First-principles data

crystal  space group  case  method  remark  result
Br3 Cs1 Yb1  Pm-3m  electrons in the conduction band  HSE06 + spin-orbit coupling  -  thermopower at 300 K for a doping level of 1e+18 cm⁻³ -352 μV K⁻¹; thermopower at 300 K for a doping level of 1e+19 cm⁻³ -165 μV K⁻¹; thermopower at 300 K for a doping level of 1e+20 cm⁻³ -46 μV K⁻¹
Bi1 Sb1 Te3  P2/m  electrons in the conduction band  HSE06 + spin-orbit coupling  -  thermopower at 300 K for a doping level of 1e+18 cm⁻³ -112 μV K⁻¹; thermopower at 300 K for a doping level of 1e+19 cm⁻³ -180 μV K⁻¹; thermopower at 300 K for a doping level of 1e+20 cm⁻³ -45 μV K⁻¹
Li3(TeO3)(OH)  P21/m  electrons  HSE06 + spin-orbit coupling  -  thermopower at 300 K for a doping level of 1e+18 cm⁻³ -658 μV K⁻¹; thermopower at 300 K for a doping level of 1e+19 cm⁻³ -460 μV K⁻¹; thermopower at 300 K for a doping level of 1e+20 cm⁻³ -265 μV K⁻¹; thermopower at 300 K for a doping level of 1e+21 cm⁻³ -92 μV K⁻¹
Ca3CoScO6  R-3c  electrons  r2SCAN+U + spin-orbit coupling  The electrons are so heavy that they may hop rather than move in bands, which the calculation assumes  thermopower at 300 K for a doping level of 1e+18 cm⁻³ -841 μV K⁻¹; thermopower at 300 K for a doping level of 1e+19 cm⁻³ -642 μV K⁻¹; thermopower at 300 K for a doping level of 1e+20 cm⁻³ -444 μV K⁻¹; thermopower at 300 K for a doping level of 1e+21 cm⁻³ -246 μV K⁻¹